Calculations on the (001) surface of ScIrO4 (space group P21/c) (3.5 Å film) with WC yield a VBM depth below vacuum of 6.1 eV.

With DFT (r2SCAN), we obtain for Mg5Au2 (space group C2/c, No. 15) an imaginary part of the interband dielectric function at 3 eV of 5.6 and an imaginary part of the interband dielectric function at 5 eV of 2.0.

With HISS, we obtain for the (100) surface of TiCu2 (space group Cmcm) (3.9 Å film) an average DOS within approximately ±0.4 eV of the Fermi level of 0.733 states/eV per atom.

Calculations on Zr2NbPtS8 (space group Imm2, No. 44) with optPBE-vdW yield an average DOS within approximately ±0.4 eV of the Fermi level of 0.420 states/eV per atom.

Calculations on Sr2Ca2Mg2SbAsP2 (space group Cm, No. 8) with hybrid DFT (HSE06) yield a calculated E_gap of 1.5 eV.

Calculations on P4/mmm TiAlN2(001) [rock salt (100)] on P42/mnm SnO2(110) with r²SCAN+rVV10 (remark: this method failed a lab check: work of separation) yield a work per unit area to separate the interface into two free surfaces of 2.44 J/m2.

With r²SCAN+rVV10, we obtain for Tl2Hg2ZrCl6 (space group C2/m, No. 12) an energy above the ground-state hull of 101 meV atom⁻¹, an atomization energy per atom of 3.21 eV atom⁻¹, a crystal density of 5.68 g/cc and a formation energy with SOC of -1.344 eV atom⁻¹.

Calculations on magnesium-site aluminum in Mg2InPN4 (space group Pmn21, No. 31) with r²SCAN with HSE06 band edges yield a (0/+) donor level above the valence band of 3.17 eV and a (0/+) donor level below the conduction band of 0.05 eV.